Calculated properties

Within LDA against the same mixture relaxed again, tetragonal MgBeSi<sub>2</sub>P<sub>4</sub> in I-4, No. 82 (compare: mixture) is found to have an energy in LDA above the mixture of its competing phases of 52 meV per atom.